DFT results

Hf<sub>3</sub>NbRu<sub>2</sub> (P4/mmm); r²SCAN; spectral width of the indefinite-permittivity range 0.00 eV; mean imaginary part of the interband dielectric function from 800 to 2500 nm 34
LaPdAl (Pbcm); r²SCAN; spectral width of the indefinite-permittivity range 0.00 eV; mean imaginary part of the interband dielectric function from 800 to 2500 nm 44
SrPt<sub>2</sub>P<sub>2</sub> (P4/nmm); r²SCAN; spectral width of the indefinite-permittivity range 0.00 eV; mean imaginary part of the interband dielectric function from 800 to 2500 nm 22
LaPdCu<sub>2</sub>Ga<sub>2</sub> (Cmmm); r²SCAN; spectral width of the indefinite-permittivity range 0.00 eV; mean imaginary part of the interband dielectric function from 800 to 2500 nm 29
MgAu<sub>2</sub>In<sub>2</sub> (Pmmn); r²SCAN; spectral width of the indefinite-permittivity range 0.00 eV; mean imaginary part of the interband dielectric function from 800 to 2500 nm 32
CaNiAs (P6<sub>3</sub>/mmc); r²SCAN; spectral width of the indefinite-permittivity range 0.34 eV; mean imaginary part of the interband dielectric function from 800 to 2500 nm 14
La<sub>2</sub>YNi<sub>2</sub> (P4/mbm); r²SCAN; spectral width of the indefinite-permittivity range 0.00 eV; mean imaginary part of the interband dielectric function from 800 to 2500 nm 47
Y2Rh3Ga5 (Ibam); r²SCAN; spectral width of the indefinite-permittivity range 0.00 eV; mean imaginary part of the interband dielectric function from 800 to 2500 nm 33
Sn2BiSb (R-3m); r²SCAN+rVV10; spectral width of the indefinite-permittivity range 0.00 eV; mean imaginary part of the interband dielectric function from 800 to 2500 nm 62
ordered YTe<sub>0.25</sub>Se<sub>0.25</sub>S<sub>0.5</sub> (P2/m); r²SCAN; spectral width of the indefinite-permittivity range 0.75 eV; mean imaginary part of the interband dielectric function from 800 to 2500 nm 24
La<sub>8</sub>Mg<sub>2</sub>Ag (C2/m); r²SCAN; spectral width of the indefinite-permittivity range 0.00 eV; mean imaginary part of the interband dielectric function from 800 to 2500 nm 51
BaLaAu<sub>4</sub> (I-4m2); r²SCAN; spectral width of the indefinite-permittivity range 0.00 eV; mean imaginary part of the interband dielectric function from 800 to 2500 nm 29
Ba<sub>2</sub>PaZrO<sub>6</sub> (P4/mmm); r²SCAN; spectral width of the indefinite-permittivity range 0.52 eV; mean imaginary part of the interband dielectric function from 800 to 2500 nm 0.63
Mg<sub>2</sub>CuIn (Amm2); r²SCAN; spectral width of the indefinite-permittivity range 0.00 eV; mean imaginary part of the interband dielectric function from 800 to 2500 nm 31
Ta<sub>3</sub>Nb<sub>4</sub>Mo<sub>4</sub> (C2/m); r²SCAN; spectral width of the indefinite-permittivity range 0.00 eV; mean imaginary part of the interband dielectric function from 800 to 2500 nm 39
SrPd7Bi2P2 (C2/m); r²SCAN; spectral width of the indefinite-permittivity range 0.00 eV; mean imaginary part of the interband dielectric function from 800 to 2500 nm 32
Y<sub>6</sub>In<sub>5</sub>Sn (Immm); r²SCAN; spectral width of the indefinite-permittivity range 0.00 eV; mean imaginary part of the interband dielectric function from 800 to 2500 nm 34
LaPtAuIn<sub>2</sub> (P4/nmm); r²SCAN; spectral width of the indefinite-permittivity range 0.00 eV; mean imaginary part of the interband dielectric function from 800 to 2500 nm 36
Cu<sub>5</sub>AuZn<sub>7</sub> (Imm2); r²SCAN; spectral width of the indefinite-permittivity range 0.00 eV; mean imaginary part of the interband dielectric function from 800 to 2500 nm 47
ordered LaSe<sub>0.5</sub>S<sub>0.5</sub> (R-3m); r²SCAN+rVV10; spectral width of the indefinite-permittivity range 0.00 eV; mean imaginary part of the interband dielectric function from 800 to 2500 nm 23
MgIn<sub>19</sub> (P4/mmm); r²SCAN; spectral width of the indefinite-permittivity range 0.00 eV; mean imaginary part of the interband dielectric function from 800 to 2500 nm 58
HfTi<sub>2</sub>Pd (P4mm); r²SCAN; spectral width of the indefinite-permittivity range 0.00 eV; mean imaginary part of the interband dielectric function from 800 to 2500 nm 49
Sr<sub>2</sub>PtCu (R3m); r²SCAN+rVV10; spectral width of the indefinite-permittivity range 0.00 eV; mean imaginary part of the interband dielectric function from 800 to 2500 nm 20
NiAl (C2/m); r²SCAN; spectral width of the indefinite-permittivity range 0.00 eV; mean imaginary part of the interband dielectric function from 800 to 2500 nm 34
Y2Rh4ZnGa3 (P-4m2); r²SCAN; spectral width of the indefinite-permittivity range 0.00 eV; mean imaginary part of the interband dielectric function from 800 to 2500 nm 41
YSc2B6 (P6/mmm); r²SCAN; spectral width of the indefinite-permittivity range 0.00 eV; mean imaginary part of the interband dielectric function from 800 to 2500 nm 1.6
Mg8RhAg2 (Immm); r²SCAN; spectral width of the indefinite-permittivity range 0.00 eV; mean imaginary part of the interband dielectric function from 800 to 2500 nm 42
La3N2 (R-3m); r²SCAN+rVV10; spectral width of the indefinite-permittivity range 0.00 eV; mean imaginary part of the interband dielectric function from 800 to 2500 nm 19
Mg<sub>3</sub>Pt<sub>12</sub>Bi (P4/mmm); r²SCAN; spectral width of the indefinite-permittivity range 0.00 eV; mean imaginary part of the interband dielectric function from 800 to 2500 nm 40
Ca2Pd6Sb3 (P-62m); r²SCAN; spectral width of the indefinite-permittivity range 0.00 eV; mean imaginary part of the interband dielectric function from 800 to 2500 nm 34
calcium rhodium zinc boride Ca2Rh5ZnB2 (P4/mbm, #127); r²SCAN; spectral width of the indefinite-permittivity range 0.00 eV; mean imaginary part of the interband dielectric function from 800 to 2500 nm 30
Mg3Pt12Cu (P4/mmm); r²SCAN; spectral width of the indefinite-permittivity range 0.00 eV; mean imaginary part of the interband dielectric function from 800 to 2500 nm 46